First-principles data

We ran DFT (r2SCAN) on Y4ScCu5 [P4/mmm] and found that its 11 component of the elastic stiffness tensor in Voigt notation is 129 GPa, its 12 component of the elastic stiffness tensor in Voigt notation is 52.8 GPa, its 13 component of the elastic stiffness tensor in Voigt notation is 52.1 GPa, its 33 component of the elastic stiffness tensor in Voigt notation is 133 GPa, its 44 component of the elastic stiffness tensor in Voigt notation is 37.3 GPa and its 66 component of the elastic stiffness tensor in Voigt notation is 41.2 GPa.
When ordered RuTe$_{1.5}$Se$_{0.5}$ [Pm, no. 6] is calculated with r2SCAN+rVV10, the 46 component of the elastic stiffness tensor in Voigt notation is 13.2 GPa.
We ran r2SCAN+rVV10 on NaP15 [P-1] and found that its 44 component of the elastic stiffness tensor in Voigt notation is 8.3 GPa, its 55 component of the elastic stiffness tensor in Voigt notation is 9.6 GPa, its 66 component of the elastic stiffness tensor in Voigt notation is 33.7 GPa, its 14 component of the elastic stiffness tensor in Voigt notation is -2.6 GPa, its 15 component of the elastic stiffness tensor in Voigt notation is -6.3 GPa and its 16 component of the elastic stiffness tensor in Voigt notation is 13.6 GPa.
When NbON [C2/m, no. 12] is calculated with DFT (r2SCAN), the 44 component of the elastic stiffness tensor in Voigt notation is 43.8 GPa, the 55 component of the elastic stiffness tensor in Voigt notation is 50.8 GPa, the 66 component of the elastic stiffness tensor in Voigt notation is 49.3 GPa, the 15 component of the elastic stiffness tensor in Voigt notation is 9.3 GPa, the 25 component of the elastic stiffness tensor in Voigt notation is -12.6 GPa and the 35 component of the elastic stiffness tensor in Voigt notation is -4.3 GPa.
We ran DFT (r2SCAN) on Cr2Mn3C2 [C2/c] and found that its 11 component of the elastic stiffness tensor in Voigt notation is 273 GPa, its 12 component of the elastic stiffness tensor in Voigt notation is 67.2 GPa, its 13 component of the elastic stiffness tensor in Voigt notation is 75.2 GPa, its 22 component of the elastic stiffness tensor in Voigt notation is 275 GPa, its 23 component of the elastic stiffness tensor in Voigt notation is 73.8 GPa and its 33 component of the elastic stiffness tensor in Voigt notation is 340 GPa.
When NbCuAuZn [P4mm] is calculated with DFT (r2SCAN), the 11 component of the elastic stiffness tensor in Voigt notation is 184 GPa, the 12 component of the elastic stiffness tensor in Voigt notation is 151 GPa, the 13 component of the elastic stiffness tensor in Voigt notation is 140 GPa, the 33 component of the elastic stiffness tensor in Voigt notation is 189 GPa, the 44 component of the elastic stiffness tensor in Voigt notation is 86.0 GPa and the 66 component of the elastic stiffness tensor in Voigt notation is 52.0 GPa.
When Rb$_2$Mn$_3$O$_4$ [C2/c, no. 15] is calculated with r2SCAN+U, the 11 component of the elastic stiffness tensor in Voigt notation is 80.2 GPa, the 12 component of the elastic stiffness tensor in Voigt notation is 29.3 GPa, the 13 component of the elastic stiffness tensor in Voigt notation is 31.4 GPa, the 22 component of the elastic stiffness tensor in Voigt notation is 86.3 GPa, the 23 component of the elastic stiffness tensor in Voigt notation is 43.1 GPa and the 33 component of the elastic stiffness tensor in Voigt notation is 92.9 GPa.
When Mn$_2$RhCu [Pmm2, no. 25] is calculated with DFT (r2SCAN), the 44 component of the elastic stiffness tensor in Voigt notation is 99.3 GPa, the 55 component of the elastic stiffness tensor in Voigt notation is 60.9 GPa and the 66 component of the elastic stiffness tensor in Voigt notation is 118 GPa.
When Ba3Al2Si4 [C2/m] is calculated with DFT (r2SCAN), the 44 component of the elastic stiffness tensor in Voigt notation is 43.1 GPa, the 55 component of the elastic stiffness tensor in Voigt notation is 40.4 GPa, the 66 component of the elastic stiffness tensor in Voigt notation is 42.2 GPa, the 15 component of the elastic stiffness tensor in Voigt notation is -8.7 GPa, the 25 component of the elastic stiffness tensor in Voigt notation is -5.7 GPa and the 35 component of the elastic stiffness tensor in Voigt notation is -8.4 GPa.
We ran DFT (r2SCAN) on SrMg2Pd [Cmcm] and found that its 11 component of the elastic stiffness tensor in Voigt notation is 60.6 GPa, its 12 component of the elastic stiffness tensor in Voigt notation is 26.0 GPa, its 13 component of the elastic stiffness tensor in Voigt notation is 39.0 GPa, its 22 component of the elastic stiffness tensor in Voigt notation is 48.7 GPa, its 23 component of the elastic stiffness tensor in Voigt notation is 22.8 GPa and its 33 component of the elastic stiffness tensor in Voigt notation is 63.3 GPa.
We ran r2SCAN+rVV10 on C12H10CoKN10 [C2/c] and found that its 11 component of the elastic stiffness tensor in Voigt notation is 23.2 GPa, its 12 component of the elastic stiffness tensor in Voigt notation is 12.6 GPa, its 13 component of the elastic stiffness tensor in Voigt notation is 17.1 GPa, its 22 component of the elastic stiffness tensor in Voigt notation is 47.1 GPa, its 23 component of the elastic stiffness tensor in Voigt notation is 22.0 GPa and its 33 component of the elastic stiffness tensor in Voigt notation is 31.9 GPa.
We ran DFT (r2SCAN) on Bi$_3$VO$_7$ [P$\bar{1}$, no. 2] and found that its 24 component of the elastic stiffness tensor in Voigt notation is 8.4 GPa, its 25 component of the elastic stiffness tensor in Voigt notation is -0.9 GPa, its 26 component of the elastic stiffness tensor in Voigt notation is -3.1 GPa, its 34 component of the elastic stiffness tensor in Voigt notation is 4.9 GPa, its 35 component of the elastic stiffness tensor in Voigt notation is -5.6 GPa and its 36 component of the elastic stiffness tensor in Voigt notation is -2.9 GPa.
We ran DFT (r2SCAN) on Tl$_2$BaCr$_2$O$_8$ [R$\bar{3}$m, no. 166] and found that its 11 component of the elastic stiffness tensor in Voigt notation is 54.8 GPa, its 12 component of the elastic stiffness tensor in Voigt notation is 42.5 GPa, its 13 component of the elastic stiffness tensor in Voigt notation is 31.5 GPa, its 33 component of the elastic stiffness tensor in Voigt notation is 66.8 GPa, its 44 component of the elastic stiffness tensor in Voigt notation is 16.4 GPa and its 14 component of the elastic stiffness tensor in Voigt notation is 0.7 GPa.
When Bi2ZnS4 [C2/m] is calculated with DFT (r2SCAN), the 44 component of the elastic stiffness tensor in Voigt notation is 2.6 GPa, the 55 component of the elastic stiffness tensor in Voigt notation is 19.2 GPa, the 66 component of the elastic stiffness tensor in Voigt notation is 27.4 GPa, the 15 component of the elastic stiffness tensor in Voigt notation is -3.2 GPa, the 25 component of the elastic stiffness tensor in Voigt notation is 0.4 GPa and the 35 component of the elastic stiffness tensor in Voigt notation is -0.3 GPa.
We ran DFT (r2SCAN) on BaRhGe$_2$ [Cmcm, no. 63] and found that its 11 component of the elastic stiffness tensor in Voigt notation is 115 GPa, its 12 component of the elastic stiffness tensor in Voigt notation is 46.9 GPa, its 13 component of the elastic stiffness tensor in Voigt notation is 50.3 GPa, its 22 component of the elastic stiffness tensor in Voigt notation is 137 GPa, its 23 component of the elastic stiffness tensor in Voigt notation is 74.6 GPa and its 33 component of the elastic stiffness tensor in Voigt notation is 110 GPa.
When Cs$_3$VO(CO$_3$)(O$_2$)$_2$ [Cm, no. 8] is calculated with DFT (r2SCAN), the 46 component of the elastic stiffness tensor in Voigt notation is -1.0 GPa.
We ran r2SCAN+rVV10 on CrSbTe$_4$ [C2/m, no. 12] and found that its 46 component of the elastic stiffness tensor in Voigt notation is -7.3 GPa.
We ran DFT (r2SCAN) on Sc$_2$Ag$_2$C [R$\bar{3}$m, no. 166] and found that its 11 component of the elastic stiffness tensor in Voigt notation is 151 GPa, its 12 component of the elastic stiffness tensor in Voigt notation is 63.7 GPa, its 13 component of the elastic stiffness tensor in Voigt notation is 60.1 GPa, its 33 component of the elastic stiffness tensor in Voigt notation is 158 GPa, its 44 component of the elastic stiffness tensor in Voigt notation is 40.7 GPa and its 14 component of the elastic stiffness tensor in Voigt notation is 18.0 GPa.
When ordered Ba$_{0.5}$Ca$_{0.5}$Zn$_5$ [Pmmm, no. 47] is calculated with DFT (r2SCAN), the 11 component of the elastic stiffness tensor in Voigt notation is 135 GPa, the 12 component of the elastic stiffness tensor in Voigt notation is 43.8 GPa, the 13 component of the elastic stiffness tensor in Voigt notation is 35.1 GPa, the 22 component of the elastic stiffness tensor in Voigt notation is 88.7 GPa, the 23 component of the elastic stiffness tensor in Voigt notation is 46.0 GPa and the 33 component of the elastic stiffness tensor in Voigt notation is 95.9 GPa.
When BaAu$_2$In$_2$ [Pnma, no. 62] is calculated with DFT (r2SCAN), the 11 component of the elastic stiffness tensor in Voigt notation is 92.0 GPa, the 12 component of the elastic stiffness tensor in Voigt notation is 38.1 GPa, the 13 component of the elastic stiffness tensor in Voigt notation is 48.9 GPa, the 22 component of the elastic stiffness tensor in Voigt notation is 90.4 GPa, the 23 component of the elastic stiffness tensor in Voigt notation is 51.2 GPa and the 33 component of the elastic stiffness tensor in Voigt notation is 74.5 GPa.
We ran DFT (r2SCAN) on BaP$_4$O$_{11}$ [P2$_1$/c, no. 14] and found that its 44 component of the elastic stiffness tensor in Voigt notation is 17.6 GPa, its 55 component of the elastic stiffness tensor in Voigt notation is 13.2 GPa, its 66 component of the elastic stiffness tensor in Voigt notation is 16.9 GPa, its 15 component of the elastic stiffness tensor in Voigt notation is -5.0 GPa, its 25 component of the elastic stiffness tensor in Voigt notation is -6.1 GPa and its 35 component of the elastic stiffness tensor in Voigt notation is -9.9 GPa.
We ran r2SCAN+rVV10 on BaAl$_2$S$_4$ [Cccm, no. 66] and found that its 11 component of the elastic stiffness tensor in Voigt notation is 110 GPa, its 12 component of the elastic stiffness tensor in Voigt notation is 20.9 GPa, its 13 component of the elastic stiffness tensor in Voigt notation is 20.3 GPa, its 22 component of the elastic stiffness tensor in Voigt notation is 56.5 GPa, its 23 component of the elastic stiffness tensor in Voigt notation is 25.9 GPa and its 33 component of the elastic stiffness tensor in Voigt notation is 57.6 GPa.
We ran DFT (r2SCAN) on TaCo$_4$Al$_5$ [P4/mmm, no. 123] and found that its 11 component of the elastic stiffness tensor in Voigt notation is 320 GPa, its 12 component of the elastic stiffness tensor in Voigt notation is 101 GPa, its 13 component of the elastic stiffness tensor in Voigt notation is 125 GPa, its 33 component of the elastic stiffness tensor in Voigt notation is 258 GPa, its 44 component of the elastic stiffness tensor in Voigt notation is 152 GPa and its 66 component of the elastic stiffness tensor in Voigt notation is 122 GPa.
When TaVP [Pnma] is calculated with DFT (r2SCAN), the 44 component of the elastic stiffness tensor in Voigt notation is 165 GPa, the 55 component of the elastic stiffness tensor in Voigt notation is 112 GPa and the 66 component of the elastic stiffness tensor in Voigt notation is 160 GPa.